1. cadmium mercury sulfide (CdHg2S3) (No. 1): rVV10 cell volume V (Z = 2) 287.3 Å³
2. UB4 (P4/mbm): rVV10 unit cell volume (20 atoms) 198.8 Å³, volume per atom 9.940 Å³
3. intermetallic Ir3Pt (No. 65): PET-OMAD-S (machine-learned potential) unit cell volume 114.0 Å³, number of atoms in the cell 8, volume per atom 14.25 Å³
4. yttrium scandium nitride (YSc4N5) (No. 12): PET-OMat-S (machine-learned potential) unit cell volume (20 atoms) 243.8 Å³, volume per atom 12.19 Å³
5. Rb3AsTeSeS2 (No. 62): HSE06 hybrid DFT cell volume V 1225 Å³, number of atoms in the cell 32
6. tungsten chromium boride (WCr2B3) (No. 12): DFT (PBE) conventional cell volume 218.6 Å³, number of formula units Z 4, volume per atom 9.110 Å³
7. potassium tantalum niobium oxide (K6TaNbO16) (No. 5): MACE-MPA-0+D3(BJ) (machine-learned potential) volume of the conventional unit cell 753.6 Å³, number of formula units Z 2, volume per atom 15.70 Å³
8. Sb3As4P (No. 160): DFT (PBEsol) volume of the conventional unit cell (hexagonal axes) 571.1 Å³, number of atoms in the cell 24
9. NaLiCO3 (No. 189): r2SCAN meta-GGA cell volume 198.0 Å³, number of formula units Z 3
10. cesium potassium copper fluoride (Cs2KCu3F12) (No. 12): r2SCAN meta-GGA unit-cell volume 566.3 Å³, number of formula units Z 2, volume per atom 15.73 Å³
11. strontium copper tungsten oxide (Sr2CuWO6) (No. 225): RPBE cell volume (40 atoms) 529.8 Å³
12. radium copper oxide (RaCu3O4) (No. 65): r2SCAN+U cell volume V 253.3 Å³, number of atoms in the cell 16
13. HfTi3O8 (C222): GFN1-xTB (tight binding) cell volume V 257.8 Å³, number of formula units Z 2
14. half-Heusler MnPtSn (No. 216): r2SCAN meta-GGA unit-cell volume 239.0 Å³, number of atoms in the cell 12, volume per atom 19.92 Å³
15. ilmenite KSbO3: optB86b-vdW unit cell volume (hexagonal axes) 467.4 Å³, number of atoms in the cell 30
16. antifluorite Ca2Ge: PET-MAD-S 1.6 (machine-learned potential) unit cell volume (12 atoms) 370.6 Å³
17. intermetallic Co4PtFe (No. 25): DFT (PBEsol) unit-cell volume 68.90 Å³, number of atoms in the cell 6
18. zinc selenide (ZnSe) (No. 166): PET-MAD-S 1.6+D3(BJ) (machine-learned potential) volume of the unit cell (hexagonal axes) 268.1 Å³, number of formula units Z 6
19. AlSbSSe3 (No. 1): DFT (PBEsol) cell volume (6 atoms) 165.0 Å³
20. cobalt platinum silicide (Co2Pt3Si10) (No. 139): r2SCAN meta-GGA unit cell volume (Z = 2) 433.0 Å³
21. Ca2SiB7 (No. 65): r2SCAN meta-GGA unit cell volume 466.4 Å³, number of formula units Z 4, volume per atom 11.66 Å³
22. hafnium zirconium nitride (HfZrN2) (No. 5): DFT (PBEsol) unit cell volume 278.0 Å³, number of formula units Z 6
23. HfRh4In2Si (P4/mmm): HSEsol volume of the conventional unit cell 121.3 Å³, number of formula units Z 1
24. Sr4OsO6Cl (No. 2): r2SCAN+rVV10 conventional cell volume (12 atoms) 214.3 Å³, volume per atom 17.86 Å³
25. ZrO2 (C2/m): r2SCAN meta-GGA conventional cell volume (24 atoms) 356.4 Å³
26. intermetallic FeCo2Pd2 (No. 2): EAM (force field) unit cell volume (Z = 1) 64.13 Å³
27. intermetallic Ni5Cu3 (No. 65): r2SCAN meta-GGA unit cell volume (Z = 2) 173.0 Å³
28. intermetallic Co3CuInSn (No. 156): r2SCAN-L cell volume 81.68 Å³, number of formula units Z 1
29. Cs2CaSiO4 (No. 82): r2SCAN meta-GGA cell volume V 312.5 Å³, number of formula units Z 2
30. Mg4Pb3S6Se (R3m): SevenNet-0 (machine-learned potential) cell volume V (hexagonal axes, Z = 3) 1184 Å³, volume per atom 28.20 Å³
31. D022-TiNi3: MEAM (force field) cell volume V (8 atoms) 95.96 Å³, volume per atom 11.99 Å³
32. Si2GeSn (Fmm2): r2SCAN meta-GGA unit cell volume (16 atoms) 406.9 Å³